Computed values

formula  space group  functional  result
ordered Hf₀.₇₅Zr₀.₂₅S₁.₂₅Te₀.₇₅  P3m1  BEEF-vdW  volume of the unit cell (12 atoms) 330.1 Å³; volume per atom 27.51 Å³
Li₂CuNbO₄  P6̄m2  GGA-PBEsol  unit cell volume (Z = 1) 90.62 Å³
Na₂TaNbSe₆  R3  SevenNet-0 (machine-learned potential)  unit cell volume (hexagonal axes) 773.3 Å³; number of formula units Z 3
VB2C2  Pbam  GGA-PBE  unit cell volume 158.2 Å³; number of atoms in the cell 20
zinc selenide (ZnSe)  P4₂/mnm  r²SCAN  conventional cell volume (8 atoms) 191.2 Å³
InGaAs2  P3m1  PET-OMat-S+D3(BJ) (machine-learned potential)  cell volume 103.1 Å³; number of atoms in the cell 4
barium zincate (BaZnO₂)  P3₁21  rigid-ion Morse (force field)  cell volume V (12 atoms) 204.9 Å³
ordered PbHgS₁.₇₅Se₀.₂₅  Cm  PET-OMat-S (machine-learned potential)  volume of the unit cell (32 atoms) 991.8 Å³
Cr3CN2  P-62m  r²SCAN  unit cell volume 48.12 Å³; number of formula units Z 1
C16 Zr₂Ni  I4/mcm  EAM (force field)  conventional cell volume 213.4 Å³; number of formula units Z 4
CaLa₂CuAl₃Ge₂  Amm2  GGA-PBEsol  volume of the conventional unit cell 382.7 Å³; number of atoms in the cell 18
BiGaSe₂Te  R3m  PET-MAD-S 1.6+D3(BJ) (machine-learned potential)  volume of the conventional unit cell (hexagonal axes, Z = 3) 404.1 Å³; volume per atom 26.94 Å³
YScTl₂Se₄  P2/m  GGA-PBEsol  unit-cell volume 211.3 Å³; number of formula units Z 1
Mg₃Hg  Pm3̄m  GGA-PBEsol  unit cell volume 82.61 Å³; number of formula units Z 1
LaMg₂Zn₂  C2/m  BEEF-vdW  volume of the conventional unit cell 241.9 Å³; number of formula units Z 2
HoCo₉Si₂  I4₁/amd  GGA-PBE  unit cell volume (48 atoms) 580.8 Å³
Sr₇CaN₄  R3m  PET-MAD-S 1.6 (machine-learned potential)  cell volume (hexagonal axes) 1029 Å³; number of formula units Z 3; volume per atom 28.58 Å³
ScZn2Ga  P4/mmm  GGA-PBEsol  unit-cell volume 64.29 Å³; number of atoms in the cell 4
ordered AlSI₀.₂₅Cl₀.₂₅Br₀.₅  P1  r2SCAN+D3(BJ)  unit cell volume (12 atoms) 325.3 Å³; volume per atom 27.11 Å³
tantalum (Ta)  Im3̄m  r²SCAN  unit cell volume (2 atoms) 36.20 Å³
Ag₂Nb(S₂)(P₂S₆)  Pnma  vdW-DF2  unit cell volume (104 atoms) 2471 Å³
tetragonal SrTiO3  I4/mcm  GGA-PBE  volume of the conventional unit cell (Z = 4) 245.1 Å³
BaCuGe₃  I4mm  GGA-PBEsol  cell volume V 204.8 Å³; number of atoms in the cell 10
Lu₂MnSn₂  C2/m  r²SCAN  cell volume V (20 atoms) 470.4 Å³